Computed values

Compound & Space group & System & Functional & Remark & Result \\
\hline
YPdAs₂ & I4/mmm & - & r2SCAN meta-GGA & - & states at the Fermi level 0.64 per eV per atom \\
Ca6HfO8 & Fm-3m & interstitial Hf & r2SCAN with HSE06 band edges & further charges may be stable & transition level above valence band (0/-1) 5.44 eV; transition level below conduction band (0/-1) 0.40 eV; transition level above valence band (-1/-2) 5.72 eV; transition level below conduction band (-1/-2) 0.12 eV \\
MgRuIrO₆ & P3̄1c & - & HSE06 hybrid DFT & - & computed band gap 0.00 eV \\
SrAs₂O₆ & P3̄1m & - & r2SCAN meta-GGA & - & computed band gap 4.40 eV \\
BeSiAsP & Cc & Be on Si's site, in the growth that favours it most & r2SCAN with HSE06 band edges & further charges may be stable & formation energy with Fermi level in mid gap 0.76 eV \\
c-In₂O₃ & - & In-site Zr complexed with O-site C & HSE06 hybrid DFT & the host may rearrange around C_O–Zr_In(+5); C_O–Zr_In(+5) may not be converged; the host may rearrange around C_O(+4) & binding energy (positive if they attract) (C_O(+4) + Zr_In(+1) → C_O–Zr_In(+5)) -1.68 eV \\
PdAg₂Au₂ & P1̄ & - & r2SCAN meta-GGA & - & states at the Fermi level per eV per atom of its element (Pd 4d) 0.32; states at the Fermi level per eV per atom of its element (Ag 4d) 0.044; states at the Fermi level per eV per atom of its element (Au 5d) 0.071 \\
NbFe6P4 & P-6m2 & - & r2SCAN meta-GGA & - & volume 11.7 Å³/atom \\